Computed values

With DFT (r2SCAN), we obtain for orthorhombic NaVO₂(OH)₂ (Pbcn) a total spin moment of 0.00 μB/formula unit.
Calculations on orthorhombic Ca₉La₃Ni₃Ti₅TaN₁₈ (Fmm2) with DFT (r2SCAN) (remark: the magnetic order is undecided) yield a net moment of 0.00 μB/formula unit.
Calculations on orthorhombic TiAg₂ (Cmcm) with DFT (LDA) (remark: not the ground state) yield a magnetic moment of 0.41 μB/formula unit.
With DFT (r2SCAN), we obtain for monoclinic Cs₃Na₂Ti₈O₁₈ (C2/m) (remark: the magnetic order is undecided) a net magnetic moment of 0.98 μB/formula unit.